DFT results

| Compound | Symmetry | Theory | Result |
|---|---|---|---|
| Co4AgFe | Pmm2 | DFT (PBEsol) | density 9.481 g/cm³; mean distance to the nearest neighbour 2.417 Å; lattice constant a 2.566 Å; lattice constant b 3.456 Å; lattice constant c 7.889 Å; mean distance from the Ag site to its 12 nearest neighbours 2.661 Å |
| Pt2TeSe4 | P-1 | r²SCAN+rVV10 | density 8.67 g/cm³; energy above competing phases 28 meV/atom; cohesive energy 4.00 eV/atom; states at Fermi level 0.15 per eV per atom |
| Cu₃K₅O₄ | Cmcm, orthorhombic | r²SCAN+U | density 2.87 g/cm³; energy above competing phases 41 meV/atom |
| Li3Cd20VSe24 | R3 | r²SCAN+rVV10 | density 5.30 g/cm³; energy above competing phases 47 meV/atom; cohesive energy 2.85 eV/atom |
| La3Tm | Pm-3m | r2SCAN meta-GGA | density 6.87 g/cm³; states at Fermi level 1.19 per eV per atom |
| As₁₂BaCs₁₁YZr₅ | P1, triclinic | r2SCAN meta-GGA | density 4.19 g/cm³; energy above competing phases 27 meV/atom; cohesive energy 3.49 eV/atom |
| AlLiSc₂Zn₄ | P4/mmm, tetragonal | DFT (PBEsol) | density 5.06 g/cm³; states at Fermi level 0.32 per eV per atom |
| Cu₄K₂O₈Sr | Immm, orthorhombic | r2SCAN meta-GGA | density 3.97 g/cm³; energy above competing phases 53 meV/atom; cohesive energy 4.04 eV/atom |